## Fe₂Si in #123
r2SCAN results
400–700 nm absorption cross section per volume of a sphere in water in the small-particle limit: 12 μm²/μm³
700–1350 nm absorption cross section per volume of a sphere in water in the small-particle limit: 4.6 μm²/μm³

## Y3Mg3Ir2Cu in P-62m
r2SCAN results
400–700 nm absorption cross section per volume of a sphere in water in the small-particle limit: 16 μm²/μm³
700–1350 nm absorption cross section per volume of a sphere in water in the small-particle limit: 4.9 μm²/μm³

## Hf₂SiAs₃ in #115
r2SCAN results
400–700 nm absorption cross section per volume of a sphere in water in the small-particle limit: 10 μm²/μm³
700–1350 nm absorption cross section per volume of a sphere in water in the small-particle limit: 5.6 μm²/μm³

## Rb2PuTa2O7 in I4/mmm
r²SCAN+U results
400–700 nm absorption cross section per volume of a sphere in water in the small-particle limit: 2.6 μm²/μm³
700–1350 nm absorption cross section per volume of a sphere in water in the small-particle limit: 14 μm²/μm³

## Sr2Ir4Ga3Sn in P-4m2
r2SCAN results
400–700 nm absorption cross section per volume of a sphere in water in the small-particle limit: 19 μm²/μm³
700–1350 nm absorption cross section per volume of a sphere in water in the small-particle limit: 5.4 μm²/μm³

## CaPtIn₃ in #107
r2SCAN results
400–700 nm absorption cross section per volume of a sphere in water in the small-particle limit: 18 μm²/μm³
700–1350 nm absorption cross section per volume of a sphere in water in the small-particle limit: 6.7 μm²/μm³

## RuIr₂Te₆ in #12
r2SCAN results
400–700 nm absorption cross section per volume of a sphere in water in the small-particle limit: 8.3 μm²/μm³
700–1350 nm absorption cross section per volume of a sphere in water in the small-particle limit: 2.2 μm²/μm³

## WMo₃Te₂Se₄S₂ in #156
r²SCAN+rVV10 results
400–700 nm absorption cross section per volume of a sphere in water in the small-particle limit: 6.1 μm²/μm³
700–1350 nm absorption cross section per volume of a sphere in water in the small-particle limit: 0.74 μm²/μm³

## Y4SiS3 in Pm-3m
r2SCAN results
400–700 nm absorption cross section per volume of a sphere in water in the small-particle limit: 23 μm²/μm³
700–1350 nm absorption cross section per volume of a sphere in water in the small-particle limit: 17 μm²/μm³

## Rh₂TiAl in #139
r2SCAN results
400–700 nm absorption cross section per volume of a sphere in water in the small-particle limit: 9.5 μm²/μm³
700–1350 nm absorption cross section per volume of a sphere in water in the small-particle limit: 5.2 μm²/μm³

## LaPd₅Sn in #123
r2SCAN results
400–700 nm absorption cross section per volume of a sphere in water in the small-particle limit: 16 μm²/μm³
700–1350 nm absorption cross section per volume of a sphere in water in the small-particle limit: 4.4 μm²/μm³

## BaPtSb in I41md
r²SCAN+rVV10 results
400–700 nm absorption cross section per volume of a sphere in water in the small-particle limit: 21 μm²/μm³
700–1350 nm absorption cross section per volume of a sphere in water in the small-particle limit: 8.5 μm²/μm³